DFT results

We ran PBEsol+SOC on hexagonal Ce2Li3C4O12F in P63/mmc, hexagonal (remark: doubtful: the run may have ended in a false, metastable or unconverged electronic or spin state; another spin order may be lower) and found that its net moment per formula unit is 1.96 μB.